Computed values

BaP₃ in #12 by r2SCAN+rVV10 → root-mean-square displacement of Ba along one axis at 0 K 0.041 Å, root-mean-square displacement of P along one axis at 0 K 0.053 Å
Na₂HfCl₆ in #148 by r2SCAN → r2SCAN gap without SOC 4.60 eV
Zn5HgS2Te4 in P3m1 by PET-OMat-S (machine-learned potential) → C44 17.73 GPa, ν_VRH 0.312, polycrystalline longitudinal elastic wave velocity vl 3.558 km s⁻¹, transverse elastic wave velocity in the polycrystal 1.858 km s⁻¹, θD^el 205.2 K
Fe₃Ir, slab model of the (100) surface, film thickness ca. 8 Å, {0001} surface in the underlying hexagonal setting by PBEsol (remark: doubtful) → work function φ 5.2 eV
Mg₂ZnRuO₆ in #146, 600 K by r2SCAN → third- to second-order force ratio F3/F2 in percent at classical thermal displacements 25, four-phonon percentage of the total scattering rate of heat-carrying phonons 28, tunnelling contribution as a percentage of thermal conductivity 36
Ti₅NbC₆ in #12 by r2SCAN → stiffness coefficient c46 5.2 GPa
KBiIF₃ in #12 by r2SCAN → hole eff. mass (b direction) 0.39 m_0, hole mass along the a-axis 1.8 m_0
CoNi₄Zn₂Si₈ in #166 by r2SCAN → cell volume per atom 13 Å³ per atom
SnO₂ in #136, Br diffusing interstitially, rutile, 1+ charge state by r2SCAN → migration barrier along [0 0 1] 0.42 eV, upper limit of the migration energy for three-dimensional diffusion 0.75 eV
Li₂AuGe(110) slab in #216, terminated by Li₂AuGe over Li₂AuGe by r2SCAN → mean in-plane tensile surface stress -0.1 N/m
AgCu7 in Cmmm, neutral C interstitial, 32-atom cell by HSE06 → D(E) averaged from about 0.4 eV below to about 0.4 eV above EF 0.229 states/eV per atom
vaterite CaCO₃ (Ama2 model) by r2SCAN → hole mass along the a-axis 1.8 m_0, c-axis hole mass mh,c 4.4 m_0, hole eff. mass (b direction) 14 m_0
a-SiCaOxNy (Si:Ca = 79:21, O:N = 82:18) by r2SCAN+rVV10 (remark: a learned potential made the glass) → mass density 2.56 g cm⁻³
HfZrPd in #107 by r2SCAN → modulus of elasticity in shear 52.9 GPa, Young's modulus E 140 GPa, Poisson's ratio 0.33, ρ 10.6 g cm⁻³, K 134 GPa, universal anisotropy 0.75
AgPt₂S₄ in #10 by r2SCAN+SOC (remark: The undoped crystal's own electrons and holes change the coefficient by 10 μV/K or more up to 10¹⁸ per cm³ at 600 K and up to 10¹⁹ at 900 K, and the second set's often at heavier doping and lower temperature too. Those values, of which some even have their sign reversed, hang on the gap, and on giving electrons and holes the same relaxation time. r2SCAN usually makes a gap too narrow. HSE06 gives these bands a gap of 1.12 eV) → intrinsic Seebeck coefficient along the direction of highest electrical conductivity at 300 K -16 μV K⁻¹, intrinsic Seebeck coefficient along the direction of highest electrical conductivity at 600 K -69 μV K⁻¹, intrinsic Seebeck coefficient along the direction of highest electrical conductivity at 900 K -226 μV K⁻¹, Seebeck coefficient α without doping (second most conductive axis, T = 300 K) -672 μV K⁻¹, Seebeck coefficient α without doping (second most conductive axis, T = 600 K) -379 μV K⁻¹, Seebeck coefficient α without doping (second most conductive axis, T = 900 K) -298 μV K⁻¹
Ba2SeH2 in P-3m1 by r2SCAN+D4 → minimum optical phonon frequency ω_min at the Γ point (imaginary modes negative) 71.63 cm-1, average high-frequency dielectric constant 4.069, zero-frequency electronic refractive index (directional average) 2.017, ne − no -0.005
Ti₄Rh₁₅Sn in #123 by r2SCAN → Ti 3d contribution to N(EF) in states per eV per Ti atom 0.76, Rh 4d contribution to N(EF) in states per eV per Rh atom 0.71, Sn 5s contribution to N(EF) in states per eV per Sn atom 0.10, Sn 5p contribution to N(EF) in states per eV per Sn atom 0.20
Ba₄GaIr₂O₁₀ in #36 by r2SCAN → electric field gradient (EFG) Vzz at gallium nuclei -4.49 ×10²¹ V/m², asymmetry parameter of the electric field gradient at Ga 0.26, absolute value of the nuclear quadrupole coupling constant of gallium 18.6 MHz, highest-frequency Ga NQR line 9.39 MHz
HoSF in #129, electron carriers by r2SCAN+SOC → 600 K Seebeck coefficient when doped to 1e+18 carriers per cubic centimeter -475 μV K⁻¹, 600 K Seebeck coefficient when doped to 1e+19 carriers per cubic centimeter -280 μV K⁻¹, 600 K Seebeck coefficient when doped to 1e+20 carriers per cubic centimeter -110 μV K⁻¹
AgAl₅S₈ in #216 by r2SCAN → per-atom electron population of the occupied Ag(4d) states 9.7, band center ε_4d − E_VBM of occupied Ag states -3.10 eV, per-atom electron population of the occupied Al(3p) states 1.6, per-atom electron population of the occupied S(3p) states 4.7, band center ε_3p − E_VBM of occupied S states -3.23 eV
BaNbVO₆(110) slab in #26 by r2SCAN+rVV10 → surface energy γ 0.7 J m-2
BaMgSi in P4/nmm, electrons by r2SCAN+SOC (remark: The undoped crystal's own electrons and holes change the coefficient by 10 μV/K or more up to 10²⁰ per cm³ at 300 K, up to 10²⁰ at 600 K and up to 10²⁰ at 900 K, and the second set's often at heavier doping and lower temperature too. Those values, of which some even have their sign reversed, hang on the overlap, and on giving electrons and holes the same relaxation time. r2SCAN can close a real gap. HSE06 gives these bands no gap) → maximum PF/τ at 300 K 1.1 ×10¹⁰ W/(m K² s), maximum PF/τ at 600 K 5.6 ×10¹⁰ W/(m K² s), maximum PF/τ at 900 K 12 ×10¹⁰ W/(m K² s)
monoclinic YO(OH), (100) surface, terminated by H over 2 O, from the bulk band edges by HSE06 → surface electron affinity χ 0.2 eV
ScIrIn in P-62m by r2SCAN → stiffness coefficient c11 217 GPa, stiffness coefficient c12 140 GPa, stiffness coefficient c13 93.6 GPa, stiffness coefficient c33 159 GPa, stiffness coefficient c44 56.9 GPa
Nb6VCu in I4/mmm by r2SCAN → average atomic basin volume of niobium from Bader analysis 17.5 Å³, average atomic basin volume of vanadium from Bader analysis 13.8 Å³, average atomic basin volume of copper from Bader analysis 15.9 Å³
CsAgMgS₂ in #67 by HSE06 → computed energy gap 3.3 eV
KUSi₂O₇ in #127 by r2SCAN+U → modulus of elasticity in shear 48.6 GPa, Young's modulus E 127 GPa, Poisson's ratio 0.31, ρ 4.22 g cm⁻³, K 110 GPa, universal anisotropy 0.99
Sc₂Mg₅Zr in #38 by r2SCAN → stiffness coefficient c44 62.3 GPa, stiffness coefficient c55 16.9 GPa, stiffness coefficient c66 62.8 GPa
Ni8Pd2Cu in P-1 by r2SCAN+SOC → spin magnetisation 0.60 T
Ba₂Rh₂Sn₂N in #12 by r2SCAN → plasma frequency 3.78 eV, root mean square (RMS) electron velocity on the Fermi surface 4.99 ×10⁵ m/s, figure of merit ρ0λ 18.5 ×10⁻¹⁶ Ω m², lowest free-carrier plasma energy 2.25 eV, plasma frequency along the direction where it is highest 4.38 eV, ρ0λ along the best axis 14.1 ×10⁻¹⁶ Ω m²
Na₃Zn₄F₁₂ in #204 by r2SCAN → first-neighbor distance r(Zn–F) 1.99 Å, first-neighbor distance r(Na–F) 2.29 Å
ordered In₀.₂Ga₀.₈As in #119 by vdW-DF-cx (remark: doubtful: the gap is so narrow that the bands may be crossed or inverted) → computed energy gap 0.1 eV; vs lab value: In0.2Ga0.8As (alloy, F-43m): band gap 1.13 eV (film, 300 K, direct; epitaxial single crystal on (100) GaAs, n = 1e17-1e18 cm-3, electroreflectance)